Calculated properties

[GGA-PBEsol] GdPd2Ga2Si (Cmmm): unit cell volume (Z = 2) = 200.7 Å³
[PET-OMat-S (machine-learned potential)] Ni3HgAl2 (P4/mmm): unit cell volume (Z = 1) = 79.50 Å³
[GGA-PBEsol] cubic CuNiTe (F-43m): unit cell volume = 193.5 Å³, number of formula units Z = 4, volume per atom = 16.13 Å³
[r2SCAN meta-GGA] orthorhombic K2AlF5·H2O (Cmcm): unit cell volume = 541.2 Å³, number of atoms in the cell = 44
[r2SCAN meta-GGA] orthorhombic In2Mg5Ba (Immm): unit cell volume = 444.0 Å³, number of atoms in the cell = 16
[PET-OMat-S (machine-learned potential)] tetragonal Cu2CaSrO4 (P4/mmm): unit cell volume = 102.2 Å³, number of formula units Z = 1
[r2SCAN meta-GGA] tetragonal GeBiSbS4 (I-4m2): unit cell volume (Z = 2) = 335.6 Å³
[r2SCAN meta-GGA] orthorhombic Ga3BiO6 (Cmc2_1): unit cell volume (Z = 12) = 1559 Å³, volume per atom = 12.99 Å³
[SevenNet-0 (machine-learned potential)] orthorhombic NiGe2 (Cmce): unit cell volume (Z = 8) = 367.0 Å³
[r2SCAN meta-GGA] trigonal Bi2CaTeSe3 (P3m1): unit cell volume (63 atoms) = 1922 Å³
[rMS-RPBEl] NaAu3HfTe4 (P-43m): unit cell volume (9 atoms) = 280.1 Å³
[r2SCAN meta-GGA] monoclinic NiV3C (P2_1/m): unit cell volume (Z = 2) = 113.2 Å³, volume per atom = 11.32 Å³
[optPBE-vdW] orthorhombic ZnZr2O (Cmcm): unit cell volume (16 atoms) = 252.0 Å³
[WC] orthorhombic GaInPAs (Pmm2): unit cell volume = 97.88 Å³, number of formula units Z = 1
[GGA-PBEsol] HfZrSnGeO8 (Pmmm): unit cell volume = 141.3 Å³, number of formula units Z = 1
[HISS] tetragonal Pb4Au3Ba2As (P-4m2): unit cell volume (10 atoms) = 287.0 Å³